DFT results

Crystal; Space group; System; Functional; Result
MgHg4S5; P3m1; -; r²SCAN+rVV10; "Bader partial charge averaged over Mg sites 1.68 e; Bader partial charge averaged over Hg sites 0.59 e; Bader partial charge averaged over S sites -0.81 e"
orthorhombic CoGe2; #64; calculated at 600 K; DFT-r2SCAN; "cutoff frequency for 50% of the phonon heat transport 73 1/cm; cutoff frequency for 90% of the phonon heat transport 175 1/cm"
Y2CoRhZn; Imm2; -; DFT-r2SCAN; "Drude plasma frequency 2.38 eV; Fermi velocity v_F (rms) 2.97 ×10⁵ m/s; ρ_0 × λ 29.1 ×10⁻¹⁶ Ω m²; lowest plasma frequency ω_p 2.23 eV; Drude plasma energy (maximum over directions) 2.59 eV; figure of merit ρλ along the optimal transport axis 27.6 ×10⁻¹⁶ Ω m²"
orthorhombic Ag2SnTe2S; #36; -; r²SCAN+rVV10; "energy above the ground-state hull 72 meV atom⁻¹; E_coh per atom 3.14 eV per atom; density 5.82 g/cm^3; DFT+SOC formation energy -0.154 eV per atom"